## perovskite CeLuO<sub>3</sub>
r2SCAN+U results
magnetic moment: 1.0 μB/formula unit

## Ba2Ca2Sb2F (I4/mmm)
r2SCAN+rVV10 results
magnetic moment per formula unit: 0.97 μB

## kagome-staircase manganese orthovanadate
r2SCAN+U results
remark: the magnetic order is undecided
total magnetic moment per formula unit: 5.00 μB

## RbAu3SnSi2Te6 (P3)
r2SCAN+rVV10 results
total magnetic moment: 0.00 μB per formula unit

## MnFe<sub>6</sub>Co (R-3m, rhombohedral)
DFT-r2SCAN results
total magnetic moment: 21.43 μB/formula unit

## Co<sub>3</sub>FeNi<sub>4</sub> (Cm, monoclinic)
HISS results
remark: another spin order may be lower
net magnetic moment per f.u.: 12.16 μ_B

## CaZn2 (P63/mmc)
DFT-r2SCAN results
net moment per formula unit: 0.00 μB

## La<sub>2</sub>Ta<sub>2</sub>O<sub>5</sub>Se<sub>2</sub> (I4/mmm, tetragonal)
DFT-r2SCAN results
magnetic moment: 1.16 μB/formula unit

## Ca<sub>4</sub>PtO<sub>6</sub> (R-3c, rhombohedral)
DFT-r2SCAN results
net moment: 0.00 μB/formula unit

## YAcUO6 (P3m1)
DFT-r2SCAN results
total spin moment: 0.00 μB per formula unit

## K3Na3Sb2 (P21/m)
r2SCAN+rVV10 results
net magnetic moment per f.u.: 0.00 μ_B

## Ag2Ni2Mo3O12 (P212121)
r2SCAN+U results
remark: the magnetic order is undecided
magnetic moment: 0.00 μB/formula unit

## YCu<sub>3</sub>S<sub>3</sub> (R-3, rhombohedral)
DFT-PBE results
magnetic moment: 0.00 μB per formula unit

## C<sub>10</sub>H<sub>18</sub>CoN<sub>2</sub>O<sub>8</sub> (P2<sub>1</sub>/c, monoclinic)
r2SCAN+rVV10 results
magnetic moment: 3.00 μB/formula unit

## B2 MgAu (Pm-3m, cubic)
DFT-r2SCAN results
magnetic moment per formula unit: 0.00 μB

## SrHg2Al2 (I4/mmm)
DFT-r2SCAN results
magnetic moment per formula unit: 0.00 μB

## FePt<sub>2</sub>Ni<sub>5</sub> (P4/mmm, tetragonal)
DFT-PBEsol results
remark: another spin order may be lower
net moment per formula unit: 6.66 μB

## CsRb<sub>2</sub>MnF<sub>5</sub> (P4/mbm, tetragonal)
DFT-r2SCAN results
remark: another spin order may be lower
magnetic moment: 5.00 μB/formula unit

## KTeO<sub>2</sub>F (Cc, monoclinic)
DFT-r2SCAN results
total magnetic moment: 0.00 μB/formula unit

## KNiBr<sub>3</sub> (Pnma, orthorhombic)
r2SCAN+U+rVV10 results
magnetic moment per formula unit: 0.00 μB

## LaNi<sub>3</sub>B<sub>4</sub>O<sub>12</sub> (R32, rhombohedral)
PBE+U results
remark: another spin order may be lower
magnetic moment per formula unit: 3.0 μB

## CrTiOBr<sub>7</sub> (Fmm2, orthorhombic)
DFT-PBE results
net magnetic moment: 1.0 μB/formula unit

## Cr<sub>3</sub>Rh<sub>2</sub>O<sub>12</sub> (Pbcn, orthorhombic)
r2SCAN+U results
magnetic moment: 0.00 μB per formula unit

## GaBr (Cmcm)
r2SCAN+D4 results
total magnetic moment: 0.00 μB per formula unit

## BiTaSeS<sub>2</sub> (Pma2, orthorhombic)
r2SCAN+D4 results
net magnetic moment: 0.00 μB per formula unit

## BaBiAuTe3 (Cmcm)
r2SCAN+rVV10 results
total spin moment: 0.00 μB per formula unit

## TbNiGeH<sub>2</sub> (P6<sub>3</sub>/mmc, hexagonal)
DFT-r2SCAN results
remark: 4f moments left out
total spin moment: 0.00 μB/formula unit

## MnRh<sub>3</sub> (Pm-3m, cubic)
DFT-r2SCAN results
total magnetic moment: 0.00 μB per formula unit

## Mn2HgSeTe2 (P3m1)
DFT-PBEsol results
remark: not the ground state
magnetic moment: 9.86 μB/formula unit

## SnReF<sub>6</sub> (Fm-3m, cubic)
DFT-r2SCAN results
total spin moment per formula unit: 0.00 μB

## Ti<sub>2</sub>NbIn (P4/mmm, tetragonal)
DFT-r2SCAN results
total magnetic moment: 0.00 μB per formula unit

## HfTeSe (P3m1, trigonal)
rev-vdW-DF2 results
magnetic moment: 0.00 μB per formula unit